Computed values

crystal  space group  method  remark  result
BaNiF4  Cmc21  r²SCAN  -  volume of the conventional unit cell 347.0 Å³; number of formula units Z 4
SmZnBi3  Pm-3m  r²SCAN+rVV10  -  unit cell volume 152.3 Å³; number of atoms in the cell 5; volume per atom 30.46 Å³
Ta2Fe  Fddd  PBE  -  cell volume (Z = 16) 757.9 Å³
LiSnBi3  R3m  r²SCAN  -  conventional cell volume (hexagonal axes) 467.9 Å³; number of formula units Z 3
Ca2RuH6  Fm-3m  PBEsol  -  unit cell volume 361.3 Å³; number of formula units Z 4
Pd2MgNiO4  C2/m  PBE  -  unit cell volume 180.6 Å³; number of atoms in the cell 16
SrNbP2O8  C2/m  HSE06  -  volume of the conventional unit cell 330.9 Å³; number of atoms in the cell 24
orthorhombic PtSi  Pnma  PBE+D3  -  conventional cell volume (Z = 4) 118.9 Å³
Rh3NiAl6  P3m1  r²SCAN  -  unit cell volume 148.9 Å³; number of atoms in the cell 10
RbNaTiO3  Cmcm  r²SCAN  -  unit cell volume 356.9 Å³; number of formula units Z 4; volume per atom 14.87 Å³
PtIr  Pmmn  HISS  -  conventional cell volume 57.54 Å³; number of formula units Z 2; volume per atom 14.39 Å³
Cs2Hg3I8  Cm  r²SCAN  -  cell volume V 1254 Å³; number of atoms in the cell 26; volume per atom 48.25 Å³
Mo3TiN4  R-3m  MACE-MPA-0 (machine-learned potential)  -  volume of the unit cell (hexagonal axes) 246.2 Å³; number of formula units Z 3; volume per atom 10.26 Å³
LiEuAs  P63/mmc  r²SCAN  -  cell volume V (Z = 2) 133.3 Å³
Sn2HfNbO6  P4/mmm  MACE-MPA-0 (machine-learned potential)  -  unit cell volume (Z = 1) 140.3 Å³
Fe4AlGaO8  F-43m  PET-OMat-S (machine-learned potential)  -  volume of the conventional unit cell 592.0 Å³; number of formula units Z 4
Fe2Ir2O7  Fd-3m  r²SCAN  not the ground state  cell volume V (Z = 8) 916.0 Å³
Pt4CoAl3  P3m1  PBEsol  -  volume of the conventional unit cell 113.6 Å³; number of atoms in the cell 8; volume per atom 14.20 Å³
Ca4Ag5Si3  Cm  r²SCAN  -  unit cell volume (24 atoms) 508.8 Å³
CdTl2Te4  I-4  PBEsol  -  unit-cell volume 489.6 Å³; number of formula units Z 2
FrAuSe  Cmcm  HSE06  -  conventional cell volume (Z = 4) 479.2 Å³
Ag  Fm-3m  PET-OMAD-S (machine-learned potential)  -  unit cell volume (4 atoms) 66.40 Å³
PbSb  I-4m2  PBEsol  -  unit-cell volume 119.6 Å³; number of formula units Z 2
Cd2GeSiP4  I-4  r²SCAN  -  unit cell volume (16 atoms) 349.4 Å³